r2SCAN+rVV10 predicts that amorphous Al50La30Y13Ti7 oxide (remark: a learned potential made the glass) has a vibrational entropy at 300 K of 2.26 k_B per atom and a zero-point energy of 73.5 meV/atom.
DFT (r2SCAN) gives orthorhombic FePd<sub>6</sub>V<sub>2</sub> (No. 69) an energy above hull of 1 meV/atom, a cohesive energy of 4.56 eV/atom, a states at Fermi level of 0.55 per eV per atom, an unenhanced Sommerfeld coefficient of 11.61 mJ/(mol K²) and a density of 10.2 g/cm³.
DFT (r2SCAN) gives orthorhombic tantalum pentoxide (Ta2O5) (No. 55) an isochoric heat capacity (50 K) of 26.6 J/(mol K), an isochoric heat capacity (100 K) of 60.9 J/(mol K), an isochoric heat capacity (200 K) of 106.4 J/(mol K), an isochoric heat capacity (298 K) of 130.2 J/(mol K), an isochoric heat capacity (600 K) of 158.9 J/(mol K) and an isochoric heat capacity (1000 K) of 168.7 J/(mol K). In experiments on Ta2O5 (phase not stated), the heat capacity is 135.1 J/(mol K) (298 K).
DFT (r2SCAN) gives tetragonal Ca<sub>5</sub>InPd<sub>2</sub> (No. 140) an energy above hull of 0.0 meV/atom, a cohesive energy of 3.22 eV/atom, a states at Fermi level of 0.28 per eV per atom, an unenhanced Sommerfeld coefficient of 5.28 mJ/(mol K²) and a density of 3.88 g/cm³.
r2SCAN+rVV10 gives monoclinic Np<sub>2</sub>Rb<sub>3</sub>S<sub>6</sub>Zr (No. 12) an energy above hull of 31 meV/atom, a cohesive energy of 4.91 eV/atom, a states at Fermi level of 0.30 per eV per atom, an unenhanced Sommerfeld coefficient of 8.6 mJ/(mol K²), a density of 5.23 g/cm³ and a formation energy with spin-orbit coupling of -1.812 eV/atom.
DFT (r2SCAN) gives orthorhombic Ag<sub>2</sub>AlSrZn (No. 44) an energy above hull of 72 meV/atom, a cohesive energy of 2.73 eV/atom, a states at Fermi level of 0.38 per eV per atom, an unenhanced Sommerfeld coefficient of 4.45 mJ/(mol K²) and a density of 5.99 g/cm³.
PET-OMAD-S (machine-learned potential) predicts that orthorhombic C<sub>6</sub>GeSi<sub>5</sub> (No. 25) has a lowest optical phonon at the zone centre (negative if imaginary) of 166.9 cm⁻¹, a mean linear thermal expansion coefficient at 300 K of 2.518 10⁻⁶/K, a mean Grüneisen parameter at 300 K of 0.701, a heat capacity at constant pressure at 300 K of 171.2 J/(mol K) and an entropy at 298.15 K of 119.71 J/(mol K).
r2SCAN, harmonic, at constant volume gives tetragonal Ga<sub>3</sub>Mn<sub>2</sub> (No. 83) a harmonic heat capacity at 298 K by r2SCAN of 118.5 J/(mol K).
a learned potential, harmonic, on a structure that the potential relaxed and DFT didn't gives YCrWO6 (P312) a ratio of the lowest phonon gap's upper edge to its lower (1 if there is no gap) by a learned potential of 1.19, a zero-point energy by a learned potential of 71.9 meV per atom and a vibrational entropy at 298 K by a learned potential of 162.0 J/(mol K).
DFT (r2SCAN) gives rhombohedral ClCuO<sub>2</sub>Sr<sub>2</sub> (No. 166) an isochoric heat capacity (50 K) of 42.0 J/(mol K), an isochoric heat capacity (100 K) of 82.2 J/(mol K), an isochoric heat capacity (200 K) of 116.4 J/(mol K), an isochoric heat capacity (298 K) of 130.8 J/(mol K), an isochoric heat capacity (600 K) of 144.0 J/(mol K) and an isochoric heat capacity (1000 K) of 147.6 J/(mol K).
r2SCAN+rVV10 predicts that glassy Si<sub>0.7</sub>Al<sub>0.13</sub>Zr<sub>0.09</sub>Y<sub>0.08</sub>O<sub>x</sub>N<sub>y</sub> (N/(N+O) = 0.38) (remark: a learned potential made the glass) has a vibrational entropy at 300 K of 1.60 k_B per atom and a zero-point energy of 99.0 meV/atom.
r2SCAN+rVV10 gives monoclinic BaCs<sub>2</sub>S<sub>4</sub>Th (No. 10) a vibrational entropy (50 K) of 59.2 J/(mol K), a vibrational entropy (100 K) of 137.6 J/(mol K), a vibrational entropy (200 K) of 252.0 J/(mol K), a vibrational entropy (298 K) of 326.4 J/(mol K), a vibrational entropy (600 K) of 462.4 J/(mol K) and a vibrational entropy (1000 K) of 564.0 J/(mol K).
DFT (r2SCAN) predicts that Zr2Ag3 (P4/nmm) has an energy above hull of 15 meV/atom, a cohesive energy of 4.08 eV/atom, a states at Fermi level of 0.31 per eV per atom, an unenhanced Sommerfeld coefficient of 3.70 mJ/(mol K²) and a density of 8.69 g/cm³.
DFT (r2SCAN) gives monoclinic Mg<sub>2</sub>Rh<sub>2</sub>Zn<sub>3</sub> (No. 12) an energy above hull of 38 meV/atom, a cohesive energy of 3.07 eV/atom, a states at Fermi level of 0.26 per eV per atom, an unenhanced Sommerfeld coefficient of 4.27 mJ/(mol K²) and a density of 7.28 g/cm³.
PBEsol+DMFT predicts that the (001) tetragonal Co<sub>8</sub>Ga surface (No. 139) (3.5 Å film) has an electronic heat capacity coefficient γ of 399.51 mJ/(mol K²).
DFT (r2SCAN) predicts that calcium magnesium metasilicate diopside (CaMgSi2O6) has a vibrational entropy (50 K) of 4 J/(mol K), a vibrational entropy (100 K) of 25 J/(mol K), a vibrational entropy (200 K) of 85 J/(mol K), a vibrational entropy (298 K) of 142 J/(mol K), a vibrational entropy (600 K) of 278 J/(mol K) and a vibrational entropy (1000 K) of 395 J/(mol K). As measured, it has a standard entropy of 34.2 cal/(mol K) (diopside, 298 K).